Calculations on monoclinic Mg10GdY (C2/m) with r²SCAN yield a bulk modulus B of 40 GPa. Calculations on monoclinic Na3SmDy2S6 (C2/m) with r²SCAN yield an n-type DOS effective mass of 1.4 mₑ, a N_C (300 K) of 4e+19 cm^-3, a gap to the next-higher conduction band of 0.41 eV, an effective hole mass of 1.1 mₑ, a density of states effective mass of holes of 2.3 mₑ and a N_V (300 K) of 8.6e+19 cm^-3. With PBE0, we obtain for the complex formed by C incorporated on the O sublattice and Zr incorporated on the Hf sublattice in baddeleyite-type hafnia a binding energy of the complex (positive means attraction) for C_O^{+4} + Zr_Hf^{0} → (C_O–Zr_Hf)^{+4} of 0.04 eV, a binding energy of the complex (positive means attraction) for C_O^{+3} + Zr_Hf^{0} → (C_O–Zr_Hf)^{+3} of 0.05 eV, a binding energy of the complex (positive means attraction) for C_O^{+1} + Zr_Hf^{0} → (C_O–Zr_Hf)^{+1} of 0.11 eV and a binding energy of the complex (positive means attraction) for C_O^{-2} + Zr_Hf^{0} → (C_O–Zr_Hf)^{-2} of 0.11 eV. With r²SCAN, we obtain for tetragonal SrRhSi3 (I4mm) an interband part of Im ε(ω) at a photon energy of 0.5 eV of 81, an interband part of Im ε(ω) at a photon energy of 0.75 eV of 58, an interband part of Im ε(ω) at a photon energy of 1 eV of 45, an interband part of Im ε(ω) at a photon energy of 1.25 eV of 44, an interband part of Im ε(ω) at a photon energy of 1.5 eV of 30 and an interband part of Im ε(ω) at a photon energy of 2 eV of 11. With r²SCAN+rVV10, we obtain for triclinic C8H14N4O4 (P-1) a hull distance of 114 meV/atom, a cohesive energy of the solid of 4.61 eV per atom and a D_calc of 1.47 g/cc. Calculations on tetragonal In3BSb4 (I-42m) with PBE0-1/3 yield a volume per atom of 29 A^3/atom. Calculations on beta-LiAl (Fd-3m) (+0.75% biaxial strain in the (110) plane) with r²SCAN yield a D(E) averaged from about 0.2 eV below to about 0.2 eV above E_F of 0.154 states/eV per atom, an average electron speed at the Fermi level of 5.291 10⁵ m/s, a direction-averaged ω_p of 2.558 eV, a ρ_0λ averaged over transport directions of 43.07 10⁻¹⁶ Ω m², an energy difference ΔE with respect to the unstrained lattice of 0.704 meV/atom and a half-trace of the in-plane stress tensor (compression negative) of 0.931 GPa. With vdW-DF-cx, we obtain for GaAlAs2 (Pmm2) (remark: doubtful: it includes the strain energy of another functional's geometry) a heat of formation of -0.4 eV per atom. With LDA, we obtain for rhombohedral CoAg (R-3m) (at p = 6 GPa) a μ_orb of the most magnetic element of 0.087 μB. With PBEsol, we obtain for InY2AlN4 (I-4) a lowest q = 0 optical phonon frequency ν_opt (minus sign if imaginary) of 148.2 cm-1, an average ε_∞ of 6.590 and a directionally averaged long-wavelength refractive index of 2.567. Calculations on tetragonal Y2PdAg (P4/mmm) ((110) plane strained biaxially by +1%) with HSE06 yield a lowest q = 0 optical phonon frequency ν_opt (minus sign if imaginary) of 75.82 cm-1. With HSE06+SOC, we obtain for holes in CuNbF6 (Fm-3m) a peak τ-scaled power factor σS²/τ at 300 K of 35 ×10¹⁰ W/(m K² s), a peak τ-scaled power factor σS²/τ at 600 K of 32 ×10¹⁰ W/(m K² s) and a peak τ-scaled power factor σS²/τ at 900 K of 26 ×10¹⁰ W/(m K² s). Calculations on monoclinic CaLaCrTaO6 (Pc) with r²SCAN+U yield a heat of formation of -3.2 eV per atom. Calculations on YbO(OH) (P21/m) with r²SCAN yield an Yb 5d electron count per atom (filled states) of 1.2, a normalized first moment of the occupied Yb 5d projected density of states about the VBM of -3.17 eV, an Yb 4f electron count per atom (filled states) of 13, a normalized first moment of the occupied Yb 4f projected density of states about the VBM of -1.47 eV, an O 2p electron count per atom (filled states) of 4.9 and a normalized first moment of the occupied O 2p projected density of states about the VBM of -2.86 eV. Calculations on Nd3RuO7 (Amm2) with r²SCAN yield an energy separation to the next valence band of the same spin of 0.01 eV. Calculations on monoclinic Ba2Cu2P2Te2O13 (C2/c) with r²SCAN+U yield a paramagnetic Curie temperature θ_p of -27 K. Calculations on monoclinic ZnHgSSe (Cc) with HSE06 yield a heat of formation of -0.6 eV per atom. With HSE06, we obtain for the (001) surface of Ca4FeN4 (Ibca) (ending in N over 2 Ca, from the bulk band edges) a valence band maximum below the vacuum level of 4.3 eV. With SevenNet-l3i5 (machine-learned potential), we obtain for tetragonal BaPdInAl2 (I4mm) a lowest q = 0 optical phonon frequency ν_opt (minus sign if imaginary) of 44.91 cm-1. With r²SCAN, we obtain for Ca3PtIn3Si2 (P-62m) a Pt 5d electron count per atom (filled states) of 9.1, a barycentre of the filled part of the Pt 5d band referenced to the Fermi energy of -3.05 eV, an In 5s electron count per atom (filled states) of 1.2, a barycentre of the filled part of the In 5s band referenced to the Fermi energy of -5.86 eV, an In 5p electron count per atom (filled states) of 2.4 and a barycentre of the filled part of the In 5p band referenced to the Fermi energy of -3.02 eV. With r²SCAN+U, we obtain for monoclinic Ti10O13 (C2/m) a volume per atom of 10 A^3/atom. Calculations on a Fm-3m SnF3(110)/Fd-3m C(110) stack with r²SCAN+rVV10 yield a minimum distance across the interface d_min of 1.40 Å. Calculations on Sr5Pu3O12 (Amm2) with r²SCAN+U yield a net spin magnetisation including spin-orbit coupling of 9.58 μB per formula unit. With r²SCAN, we obtain for orthorhombic Y2CrO5 (Pnma) a volume per atom of 13 A^3/atom.